First-principles data

Task: estimate the DFT-r2SCAN result for HfTiNb3 in Cmcm.
Answer: magnitude of the spin contribution to the titanium magnetic moment in the presence of SOC 0.76 μB

Task: estimate the DFT-r2SCAN result for Mo2Ga3Al4 in C2/m.
Answer: imaginary part of the dielectric constant due to interband transitions at 3 eV 24 and imaginary part of the dielectric constant due to interband transitions at 5 eV 18

Q: What does PET-OMat-S (machine-learned potential) give for Cr2AuSe4 in Fd-3m (remark: without LO-TO splitting)?
A: The maximum zone-center phonon frequency (no LO-TO splitting) is 273 1/cm.

Q: What does DFT-PBEsol give for Pt3Ni2CuAl9 in P3m1?
A: The D(E) averaged from about 0.4 eV below to about 0.4 eV above EF is 0.208 states/eV per atom.

Q: What does r²SCAN+D3(BJ) give for BaO3 in Aea2 (at 10 GPa)?
A: The lowest optical-branch frequency at the BZ center (negative for an imaginary mode) is -73.53 1/cm, the relative permittivity εr (electronic contribution, averaged over directions) is 3.233 and the mean long-wavelength refractive index is 1.798.

Q: What does DFT-r2SCAN give for Sr2Rh5Zn5 in Pmmm?
A: The average Bader charge of Sr is 1.38 e, the average Bader charge of Rh is -0.69 e and the average Bader charge of Zn is 0.14 e.

Task: estimate the DFT-r2SCAN result for HfTiNbAu in P4mm.
Answer: Drude plasma frequency 5.03 eV, √⟨v_F²⟩ 4.28 ×10⁵ m/s, electrical resistivity times electron MFP 8.73 ×10⁻¹⁶ Ω m², minimum plasma frequency 4.14 eV, plasma frequency along the direction where it is highest 5.42 eV and product of resistivity and electron mean free path along the most favourable axis 7.64 ×10⁻¹⁶ Ω m²

Q: What does SevenNet-0 (machine-learned potential) give for Zr4TiNbN6 in P3m1?
A: The isotropic shear modulus μ (Hill approximation) is 91.29 GPa, the aggregate Young's modulus Y (VRH) is 245.4 GPa, the single-crystal elastic constant C11 is 379.8 GPa, the single-crystal elastic constant C12 is 196.0 GPa, the single-crystal elastic constant C13 is 219.1 GPa and the single-crystal elastic constant C33 is 336.3 GPa.

Q: What does r²SCAN with spin–orbit coupling give for FeF3 in P6/mmm?
A: The magnetocrystalline anisotropy K is 0.12 MJ/m³ and the magneto-crystalline anisotropy energy E_MCA is 0.048 meV per magnetic atom.

Task: estimate the DFT-HSE06 result for SrGe2I6 in C2/m.
Answer: calculated monolayer band gap 3.08 eV

Q: What does DFT-r2SCAN give for PtRhO4 in P2/m?
A: The unscreened intraband plasma energy is 1.86 eV, the minimum unscreened plasma energy over polarizations is 1.67 eV, the energy of the lowest-lying plasmon is 9.45 eV, the percentage of solar radiation absorbed by an opaque slab is 69 %, the visible light transmission (VLT) through a 10 nm film is 56 % and the hyperbolic bandwidth is 0.00 eV.

Q: What does DFT-r2SCAN give for aluminate sodalite Cd4Al6O12Te?
A: The centre wavenumber of the strongest Raman band is 123 1/cm, the integrated intensity of the strongest Raman line as a percentage of the total is 27, the differential Raman cross section per unit volume of the strongest line is 43 ×10⁻⁹ per cm per sr, the total Raman efficiency S_tot is 160 ×10⁻⁹ per cm per sr and the mean optical dielectric constant is 3.29.

Q: What does MACE-MPA-0 (machine-learned potential) give for LiW15 in Cmmm (middle impurity pair)?
A: The pair interaction energy (negative = attractive) is 0.189 eV.

Task: estimate the r²SCAN with spin–orbit coupling result for Sc2GeTe4 in C2/m (remark: The undoped crystal's own electrons and holes change the coefficient by 10 μV/K or more up to 10¹⁹ per cm³ at 600 K and up to 10²⁰ at 900 K, and the second set's often at heavier doping and lower temperature too. Those values, of which some even have their sign reversed, hang on the gap, and on giving electrons and holes the same relaxation time. r2SCAN usually makes a gap too narrow. HSE06 gives these bands a gap of 0.66 eV).
Answer: intrinsic conductivity per unit relaxation time (σ/τ) along the best-conducting principal axis at T = 300 K 0.0033 ×10¹⁸ per Ω m s, intrinsic conductivity per unit relaxation time (σ/τ) along the best-conducting principal axis at T = 600 K 0.27 ×10¹⁸ per Ω m s, intrinsic conductivity per unit relaxation time (σ/τ) along the best-conducting principal axis at T = 900 K 1.5 ×10¹⁸ per Ω m s, undoped electrical conductivity over relaxation time along the second principal axis at 300 K 0.0022 ×10¹⁸ per Ω m s, undoped electrical conductivity over relaxation time along the second principal axis at 600 K 0.22 ×10¹⁸ per Ω m s and undoped electrical conductivity over relaxation time along the second principal axis at 900 K 1.4 ×10¹⁸ per Ω m s

Task: estimate the DFT-HSE06 result for NaLiMgF4 in Imma.
Answer: calculated minimum direct energy gap 8.89 eV and calculated Eg (with SOC) 8.81 eV

Task: estimate the r²SCAN+rVV10 result for CaSb4Te7 in P-3m1 (absolute temperature 300 K).
Answer: median heat-carrier speed in the most thermally conductive direction 1.1 km/s and median heat-carrier lifetime in the most thermally conductive direction 8.3 ps

Q: What does DFT-PBEsol give for Ca6O5F in C2/m?
A: The D(E) averaged from about 0.4 eV below to about 0.4 eV above EF is 0.181 states/eV per atom, the isotropic shear modulus μ (Hill approximation) is 71.77 GPa, the aggregate Young's modulus Y (VRH) is 173.8 GPa, the VRH Poisson's ratio is 0.211, the longitudinal sound speed in the polycrystalline material is 7.534 km/s and the S-wave velocity of the polycrystalline material is 4.560 km/s.

Task: estimate the DFT-r2SCAN result for Co3Rh in Pm-3m.
Answer: Drude plasma frequency 7.00 eV, √⟨v_F²⟩ 5.22 ×10⁵ m/s, electrical resistivity times electron MFP 6.28 ×10⁻¹⁶ Ω m² and degree of spin polarization of the current 24 %

Task: estimate the HSE12+SOC result for Sr2ZrAlO6 in Fm-3m.
Answer: volume per atom 12.3 Å^3/atom

Q: What does HSE06 with spin–orbit coupling give for the Al0.875Ga0.125N/Al0.125Ga0.875N interface grown on AlN(0001) (remark: this method failed a lab check: barrier for holes)?
A: The valence-band offset (Al0.875Ga0.125N minus Al0.125Ga0.875N) is -0.723 eV.

Q: What does HSE12s give for Mo5Ru3Ni2 in Cm (at 10 GPa)?
A: The D(E) averaged from about 0.2 eV below to about 0.2 eV above EF is 0.650 states/eV per atom.

Task: estimate the DFT-r2SCAN result for TaPdTe4 in Cm.
Answer: D(E) averaged from about 0.2 eV below to about 0.2 eV above EF 0.538 states/eV per atom

Task: estimate the DFT-r2SCAN result for DyAgGe in P-62m.
Answer: imaginary part of the dielectric constant due to interband transitions at 0.5 eV 15, imaginary part of the dielectric constant due to interband transitions at 0.75 eV 13, imaginary part of the dielectric constant due to interband transitions at 1 eV 20, imaginary part of the dielectric constant due to interband transitions at 1.25 eV 23, imaginary part of the dielectric constant due to interband transitions at 1.5 eV 22 and imaginary part of the dielectric constant due to interband transitions at 2 eV 18

Task: estimate the DFT-r2SCAN result for Mg3Rh3Zn2B in P-62m.
Answer: magnesium electric field gradient (Vzz) -0.50 ×10²¹ V/m², quadrupole asymmetry parameter for magnesium 0.11, absolute value of eQV_zz/h at the magnesium nucleus 2.40 MHz, maximum magnesium nuclear quadrupole resonance (NQR) frequency 0.718 MHz, rhodium electric field gradient (Vzz) -0.82 ×10²¹ V/m² and quadrupole asymmetry parameter for rhodium 0.25

Task: estimate the DFT (LDA) result for Hf2CN in Pmma (on the lattice of Nb2CN).
Answer: D(E) averaged from about 0.2 eV below to about 0.2 eV above EF 0.269 states/eV per atom

Task: estimate the r²SCAN+U result for Ti2OF5 in P3_221.
Answer: magnetic polarization J 0.10 T

Task: estimate the DFT-r2SCAN result for the 57Fe Mössbauer parameters of zuktamrurite (FeP2).
Answer: isomer shift at Fe nuclei relative to bcc Fe 0.03 mm/s, QS(Fe) -2.06 mm/s, iron electric field gradient (Vzz) -10.9 ×10²¹ V/m² and quadrupole asymmetry parameter for iron 0.92

Task: estimate the DFT-r2SCAN result for Y2Ir5B2 in R-3m.
Answer: bulk modulus B0 231 GPa

Task: estimate the r²SCAN+rVV10 and r²SCAN result for Cd2TeS in I-42d.
Answer: electron Fröhlich parameter αe 0.396, polaron binding energy for electrons 11 meV, polaron effective mass m*p (electron) 0.12 m0, Fröhlich α (holes) 0.834, h⁺ polaron binding energy 23 meV and mean energy of the longitudinal polar phonons 28 meV

Task: estimate the r²SCAN+rVV10 result for a film of P-31c Ti6O(0001) on P6_3/mmc molybdenum disulfide (0001) (remark: this method failed a lab check: work of separation).
Answer: ideal work of separation (W_sep) 2.12 J/m²

Task: estimate the DFT-HSE06 result for TaW5Mo in Fmm2.
Answer: formation energy per atom -0.03 eV atom⁻¹

Task: estimate the r²SCAN+rVV10 result for C7H7Cl2CuN7 in P-1.
Answer: DOS effective mass md* of the conduction band 11 m0, effective conduction band density of states (300 K) 8.9e+20 cm^-3, CB1–CB2 separation within the CBM spin channel 0.00 eV, energy separation to the opposite-spin conduction band minimum 2.06 eV, effective mass of holes 9.4 m0 and hole DOS effective mass 4.9 m0